DFT results

the tetragonal K2PtCl4 (201)/monoclinic HfO2 (10-1) interface was studied in r²SCAN+rVV10 with HSE06 band edges, where its VBO (film − the substrate) equals 0.89 eV and its CBO (film − the substrate) equals -1.70 eV.

Within r²SCAN, PuIr6Si4 [P-6m2] is found to have a Si 3p orbital occupancy per atom of 2.7 and a mean energy of the filled silicon 3p states measured from the Fermi level of -5.10 eV.

Within r²SCAN, hexagonal Pb3SrO4 [P-62c] is found to have a calculated bandgap of 2.52 eV.

orthorhombic barium metaniobate [Pmma] was studied in r²SCAN, where its avg. Bader vol. (Ba) equals 24.8 Å³, its avg. Bader vol. (Nb) equals 8.9 Å³ and its avg. Bader vol. (O) equals 14.1 Å³.

Within r²SCAN, Ti2NbB4 [Immm] is found to have a rigidity modulus of 225 GPa, a Young's modulus (Y) of 519 GPa, a Poisson's coefficient ν of 0.15, a theoretical density of 5.54 g/cm3, a bulk modulus of 249 GPa and an elastic anisotropy (universal index) of 0.12.

Within HSE06, B19 IrW [Pmma] ((100) in-plane biaxial strain of +1.5%, no out-of-plane cell relaxation) is found to have a calculated bandgap of 0.00 eV.

Within r²SCAN on a learned potential's paths, Nb diffusion via vacancies in cubic IrNb3 [Pm-3n] (path: the easiest that leads in all three directions) is found to have an activation energy for migration in all three dimensions of 2.30 eV.

Within r²SCAN, tetragonal Ga10PdLa2 [I4/mmm] is found to have a N_5d(EF) of La in states/(eV·La atom) of 0.28, a N_4f(EF) of La in states/(eV·La atom) of 0.11, a N_4d(EF) of Pd in states/(eV·Pd atom) of 0.095, a N_4s(EF) of Ga in states/(eV·Ga atom) of 0.058 and a N_4p(EF) of Ga in states/(eV·Ga atom) of 0.15.

Within HSE06, CdFeF5 [C2/c] is found to have a calculated smallest valence-to-conduction band separation at the same k-point of 4.57 eV.

Negative charge carriers (e⁻) in famatinite-type Cu3SbSe4 was studied in r²SCAN+SOC (remark: The undoped crystal's own electrons and holes change the coefficient by 10 μV/K or more up to 10²¹ per cm³ at 300 K, up to 10²¹ at 600 K and up to 10²¹ at 900 K, and the second set's often at heavier doping and lower temperature too. Those values, of which some even have their sign reversed, hang on the overlap, and on giving electrons and holes the same relaxation time. r2SCAN can close a real gap. HSE06 gives these bands no gap), where its thermopower S with 1e+18 carriers/cm³ at 300 K equals 22 μV K⁻¹, its thermopower S with 1e+19 carriers/cm³ at 300 K equals 22 μV K⁻¹, its thermopower S with 1e+20 carriers/cm³ at 300 K equals 21 μV K⁻¹ and its thermopower S with 1e+21 carriers/cm³ at 300 K equals 4 μV K⁻¹.

Within r²SCAN+rVV10 with HSE06 band edges, the monoclinic Ba3P14 (10-1)/trigonal SnS2 (0001) interface is found to have a VBO (film − the substrate) of 0.58 eV and a CBO (film − the substrate) of 0.73 eV.

SrLaCuTe3 [Cmcm] was studied in HSE06, where its ion-clamped dielectric constant equals 7.48, its refr. index equals 2.73, its double refraction equals 0.142, its reflectance R (hν < Eg) equals 0.216 and its electronic dipole polarizability equals 30.9 Å³ per formula unit.

Within PBEsol, tetragonal Cu2SrO4 [I4_1/a] ([110], [001] shear strain component = +1.2%) is found to have an E_strain of 0.250 meV/atom and a stress in shear of 0.560 GPa.

RbInHfF6 [P-31c] was studied in r²SCAN, where its E_above_hull equals 71 meV/atom, its cohesive energy equals 4.99 eV/atom, its theoretical density equals 4.99 g/cm3 and its formation enthalpy with spin-orbit coupling equals -3.343 eV/atom.

P on S's site in MgMo3S4 [P-1] (site 2i at 0.29 0.36 0.64, in the growth that favours it most) was studied in r²SCAN with HSE06 band edges (remark: further charges may be stable), where its formation energy at the VBM for charge state -1 equals 2.06 eV.

Within r²SCAN, a dilute V solute in Ti5Al2C3 [R-3m] is found to have a solution energy of V of -0.23 eV, a solution enthalpy ΔH_sol of V at the solid solubility limit of 0.03 eV and a relaxation volume of the V solute of -4.0 Å³.